Calculated properties

La6AuTe5 (C2/m) by r2SCAN+rVV10 → unit-cell volume 798.0 Å³, number of atoms in the cell 24
Ca2ScTaO6 (Fm-3m) by r²SCAN → cell volume 513.0 Å³, number of atoms in the cell 40
WVNb (P-3m1) by GGA-PBEsol → volume of the unit cell (Z = 2) 92.05 Å³
TiZrHf2O8 (C222) by r2SCAN+D3(BJ) → unit cell volume (24 atoms) 320.5 Å³, volume per atom 13.36 Å³
CdCl2-type nickel iodide by DFT-LDA (remark: not the ground state) → volume of the unit cell (hexagonal axes, Z = 3) 246.4 Å³
ZnNi4Ca2As3 (P-4m2) by r²SCAN → unit cell volume (Z = 1) 158.8 Å³
CsTiO6I (C2) by r²SCAN → volume of the unit cell 315.2 Å³, number of formula units Z 2, volume per atom 17.51 Å³
NiYSi2 (Cmcm) by GGA-PBEsol → unit-cell volume (16 atoms) 253.4 Å³, volume per atom 15.84 Å³
CsAgBr2 (R-3m) by GGA-PBEsol → conventional cell volume (hexagonal axes) 381.5 Å³, number of formula units Z 3
CoTiLa2O6 (Fm-3m) by PET-OMat-S (machine-learned potential) → unit cell volume (40 atoms) 484.8 Å³
Ni4YSb2 (P42/mnm) by PET-OMat-S (machine-learned potential) → unit cell volume 228.8 Å³, number of atoms in the cell 14, volume per atom 16.34 Å³
CsGaI3 (Pm-3m) by r2SCAN+rVV10 → cell volume (5 atoms) 195.2 Å³, volume per atom 39.03 Å³
RhCa2Si (Amm2) by PET-OMAD-S (machine-learned potential) → unit cell volume 185.4 Å³, number of formula units Z 2
MgY2BaO5 (Pnma) by HSE → volume of the conventional unit cell 494.6 Å³, number of atoms in the cell 36
GaZn5Ir4 (C2/m) by r²SCAN → cell volume (Z = 2) 272.8 Å³
BiSr3NaO6 (R-3c) by GGA-PBE → cell volume V (hexagonal axes, 66 atoms) 1047 Å³
RuPdF7 (Imma) by r2SCAN+rVV10 → unit-cell volume (36 atoms) 519.1 Å³, volume per atom 14.42 Å³
CdTi36MgSi16N18 (P-6m2) by r²SCAN → unit cell volume 894.2 Å³, number of atoms in the cell 72, volume per atom 12.42 Å³
InS (P-6m2) by PBE+D3(BJ) → cell volume (8 atoms) 207.6 Å³
NiCaF5 (Immm) by r2SCAN+U → volume of the conventional unit cell 193.1 Å³, number of atoms in the cell 14
InCuScY (F-43m) by TPSS → conventional cell volume 348.7 Å³, number of atoms in the cell 16
Pt3Ba2O8 (R-3m) by GGA-PBE → unit cell volume (hexagonal axes) 622.0 Å³, number of formula units Z 3
Sn2Al3RhY3 (P-62m) by MACE-MPA-0 (machine-learned potential) → cell volume V 198.3 Å³, number of formula units Z 1
zirconium sulfate (Pnma) by r²SCAN → cell volume (44 atoms) 517.9 Å³, volume per atom 11.77 Å³
ZrPtGe (F-43m) by PET-OMat-S (machine-learned potential) → conventional cell volume (Z = 4) 238.8 Å³
RbPbC2O6 (C2/c) by r²SCAN → unit cell volume 605.2 Å³, number of atoms in the cell 40
Al2Ga2SbAs3 (Fmm2) by r2SCAN+rVV10 → unit cell volume 770.2 Å³, number of atoms in the cell 32, volume per atom 24.07 Å³
AuPd (C2/m) by r²SCAN → cell volume (Z = 4) 129.5 Å³, volume per atom 16.19 Å³
IrBa2O6 (Fm-3m) by r²SCAN → unit cell volume (36 atoms) 545.7 Å³
Zn6CTeCl6 (P4/mmm) by DFT-LDA → cell volume V (Z = 1) 256.3 Å³
hexagonal lithium strontium phosphate (P63) by r2SCAN+rVV10 → cell volume 178.9 Å³, number of formula units Z 2, volume per atom 12.78 Å³
Sr4SbBiO (I4mm) by r2SCAN+D3(BJ)-ATM → volume of the conventional unit cell 432.5 Å³, number of formula units Z 2, volume per atom 30.89 Å³